Within hybrid DFT (HSE06), ordered Cs₀.₅Rb₁.₅TlAgTe₂ (Pm) (on the lattice of CsRb3Tl2In2Te4) is found to have a lowest optical phonon at the zone centre (negative if imaginary) of 14.46 cm⁻¹.